Computed values

With r²SCAN, we obtain for a (100) slab of SrSbF5 [Pbcm, orthorhombic] (terminated by 2 F, with Sb beneath, from the bulk band edges) a surface ionization potential (IP) of 7.4 eV.
With r2SCAN+rVV10, we obtain for a (133) slab of SeS (selenium monosulfide) [Fddd, orthorhombic] (SeS-terminated, with SeS and SeS beneath, from the bulk band edges) a surface ionization potential (IP) of 5.2 eV.
With r2SCAN+U, we obtain for a (10-11) slab of BiCr3B4O12 [R32, rhombohedral] (O-terminated, with O and B beneath, from the bulk band edges) a surface ionization potential (IP) of 6.4 eV.
Calculations on a (01-12) slab of dolomite-type MgSnB2O6 (terminated by half a layer of B2O2, with 2 O beneath, from the bulk band edges) with r²SCAN yield a surface ionization potential (IP) of 8.6 eV.